First-principles data

DFT (r2SCAN) predicts that cubic AgIr2S4 in Fd-3m has an ε″ (interband, 3 eV) of 9.7 and an ε″ (interband, 5 eV) of 7.6.

DFT (r2SCAN) predicts that hexagonal Al3Mg4 in P6_3/m has an ε″ (interband, 0.5 eV) of 213, an ε″ (interband, 0.75 eV) of 114, an ε″ (interband, 1 eV) of 61, an ε″ (interband, 1.25 eV) of 46, an ε″ (interband, 1.5 eV) of 31 and an ε″ (interband, 2 eV) of 15.

DFT (r2SCAN) predicts that Sc2Rh3Sn in P-3m1 has an ε″ (interband, 0.5 eV) of 26, an ε″ (interband, 0.75 eV) of 30, an ε″ (interband, 1 eV) of 29, an ε″ (interband, 1.25 eV) of 29, an ε″ (interband, 1.5 eV) of 23 and an ε″ (interband, 2 eV) of 13.

DFT (r2SCAN) gives tetragonal As2Ni2Y in P4/nmm an ε″ (interband, 0.5 eV) of 66, an ε″ (interband, 0.75 eV) of 53, an ε″ (interband, 1 eV) of 35, an ε″ (interband, 1.25 eV) of 20, an ε″ (interband, 1.5 eV) of 16 and an ε″ (interband, 2 eV) of 16.

DFT (r2SCAN) predicts that rhombohedral In7Mg2Sr3 in R-3m has an ε″ (interband, 0.5 eV) of 103, an ε″ (interband, 0.75 eV) of 57, an ε″ (interband, 1 eV) of 37, an ε″ (interband, 1.25 eV) of 32, an ε″ (interband, 1.5 eV) of 24 and an ε″ (interband, 2 eV) of 18.

r2SCAN+rVV10 predicts that NbW2MoS8 in Pmm2 has an ε″ (interband, 0.5 eV) of 7.1, an ε″ (interband, 0.75 eV) of 5.9, an ε″ (interband, 1 eV) of 1.6, an ε″ (interband, 1.25 eV) of 0.64, an ε″ (interband, 1.5 eV) of 0.35 and an ε″ (interband, 2 eV) of 3.1.

DFT (r2SCAN) predicts that orthorhombic CoNiZr6 in Amm2 has an ε″ (interband, 0.5 eV) of 98, an ε″ (interband, 0.75 eV) of 65, an ε″ (interband, 1 eV) of 48, an ε″ (interband, 1.25 eV) of 41, an ε″ (interband, 1.5 eV) of 35 and an ε″ (interband, 2 eV) of 25.

DFT (r2SCAN) predicts that NiAs-type BiRh has an ε″ (interband, 3 eV) of 14 and an ε″ (interband, 5 eV) of 7.7.

DFT (r2SCAN) gives tetragonal Ba5InZn4 in P4/mmm an ε″ (interband, 0.5 eV) of 46, an ε″ (interband, 0.75 eV) of 33, an ε″ (interband, 1 eV) of 25, an ε″ (interband, 1.25 eV) of 17, an ε″ (interband, 1.5 eV) of 13 and an ε″ (interband, 2 eV) of 14.

DFT (r2SCAN) predicts that hexagonal La2Ru12Si7 in P-6 has an ε″ (interband, 3 eV) of 15 and an ε″ (interband, 5 eV) of 8.4.

DFT (r2SCAN) gives orthorhombic CrFeTa2 in Cmcm an ε″ (interband, 3 eV) of 20 and an ε″ (interband, 5 eV) of 13.

DFT (r2SCAN) gives tetragonal FeMn3 in P4/mmm an ε″ (interband, 3 eV) of 19 and an ε″ (interband, 5 eV) of 6.8.